Simulation summary

At the r2SCAN level, Co₃Ni₂Pd intermetallic (C2/m, no. 12) shows a formation energy of 0.02 eV per atom.